## Rb2IrNb3O12 (space group R-3m)
r2SCAN results
SOC-corrected cohesive energy: 5.61 eV atom⁻¹

## Hg₂P₂O₇·2H₂O (space group P-1, no. 2)
r2SCAN results
effective mass of electrons: 0.52 m_0

## Nb₇TaLi₈O₂₄ (space group R3, no. 146), tungsten-for-tantalum substitution
r2SCAN with HSE06 band edges results
remark: further charges may be stable
trap level Et − Ev (+/0): 4.21 eV
trap depth Ec − Et (+/0): 0.83 eV

## Y₂SiP₄O₁₅ (space group P2₁2₁2, no. 18), electrons
r2SCAN + SOC results
Seebeck coefficient (1e+18 cm⁻³ doping, 300 K): -416 μV/K
Seebeck coefficient (1e+19 cm⁻³ doping, 300 K): -225 μV/K
Seebeck coefficient (1e+20 cm⁻³ doping, 300 K): -76 μV/K

## amorphous HfAl2O5, interstitial N, mean over sites
r2SCAN results
remark: the same calculation in HSE06 failed its lab check; a learned potential made the glass
trap level Et − Ev (0/3−): 2.07 eV

## Nb₄CrS₈ (space group P6₃/mmc, no. 194), dilute Si solute
r2SCAN results
remark: it replaces Cr; with a chemical potential of -2.48 eV for the replaced atom
solution enthalpy referenced to the pure solute element: -0.15 eV

## Sn₂Ir₂Al (space group P-3m1, no. 164)
r2SCAN results
crystallographic density Dx: 11.89 g cm⁻³
average nearest-neighbor distance: 2.681 angstrom
unit cell dimension a: 4.352 angstrom
unit-cell edge length c: 5.525 angstrom
mean distance between the aluminum site and the 6 closest atoms: 2.659 angstrom

## Cu₉BaSi₄ (space group I4/mcm, no. 140)
r2SCAN results
intraband plasma frequency: 3.16 eV
rms Fermi velocity ⟨v_F²⟩^(1/2): 5.95 ×10⁵ m/s
resistivity–mean free path product (ρλ): 30.1 ×10⁻¹⁶ Ω m²
minimum unscreened plasma frequency: 2.32 eV
highest plasma frequency ωp in any direction: 3.51 eV
ρ × λ (best axis): 24.4 ×10⁻¹⁶ Ω m²

## WTiN₃ (space group R32, no. 155)
r2SCAN results
crystallographic density Dx: 8.54 g cm⁻³
atomization energy per atom: 6.30 eV atom⁻¹
density of states at the Fermi energy: 0.47 per eV per atom

## CoFeHf₂ (space group P4/mmm, no. 123)
r2SCAN results
ρλ figure of merit along the worst transport axis: 12.4 ×10⁻¹⁶ Ω m²
spin polarization of the current: 56 %

## RuCoMn₄ (space group Cmmm, no. 65)
r2SCAN + SOC results
m_orb(Co) for M ∥ a: 0.055 μ_B
m_orb(Ru) for M ∥ a: 0.013 μ_B
m_orb(Co) for M ∥ c: 0.055 μ_B
m_orb(Ru) for M ∥ c: 0.004 μ_B

## Mg2FeGaAl2O8 (space group Imm2)
r2SCAN+U results
crystallographic density Dx: 4.32 g cm⁻³
energy above the convex hull of competing phases: 26 meV/atom